Simulation summary

Compound, Symmetry, Case, Theory, Result
InGa3AlAs2Sb3, No. 8, at 6 GPa, hybrid DFT (HSE06), frequency of the lowest Γ-point optical mode (negative values denote imaginary frequencies) 36.48 1/cm
AgCu4In, No. 216, -, DFT (PBEsol), frequency of the lowest Γ-point optical mode (negative values denote imaginary frequencies) 83.60 1/cm; electron-phonon interaction constant lambda 0.326; electron mean free path λ (300 K) 12.78 nm
TiMoS3Se, No. 156, -, optPBE-vdW, frequency of the lowest Γ-point optical mode (negative values denote imaginary frequencies) 22.13 1/cm
RbCuCl2, No. 129, -, PET-OMat-S (machine-learned potential), frequency of the lowest Γ-point optical mode (negative values denote imaginary frequencies) -40.52 1/cm
MgCo, No. 123, -, hybrid DFT (HSE06), frequency of the lowest Γ-point optical mode (negative values denote imaginary frequencies) 222.5 1/cm
BaZnOSe, No. 156, on the lattice of BaZnOTe, HISS+SOC, frequency of the lowest Γ-point optical mode (negative values denote imaginary frequencies) 65.71 1/cm
VNb, No. 227, -, MACE-MPA-0 (machine-learned potential), frequency of the lowest Γ-point optical mode (negative values denote imaginary frequencies) 158.2 1/cm
Cu7Si, No. 225, -, DFT (r2SCAN), frequency of the lowest Γ-point optical mode (negative values denote imaginary frequencies) 88.45 1/cm
BaAgAuF6, C2, -, hybrid DFT (HSE06), frequency of the lowest Γ-point optical mode (negative values denote imaginary frequencies) 32.53 1/cm
MgCa2F6, No. 162, -1.5% uniaxial strain along [0001], DFT (r2SCAN), frequency of the lowest Γ-point optical mode (negative values denote imaginary frequencies) -81.83 1/cm; average ε∞ 2.081; long-wavelength refractive index n∞ averaged over polarisation directions 1.442; birefringence Δn (ne − no) -0.042
α-VIr, -, -1.5% uniaxial strain along [100], hybrid DFT (HSE06), frequency of the lowest Γ-point optical mode (negative values denote imaginary frequencies) 129.5 1/cm
In2Al2N3P, Cm, -, PET-MAD-S 1.6 (machine-learned potential), frequency of the lowest Γ-point optical mode (negative values denote imaginary frequencies) 92.99 1/cm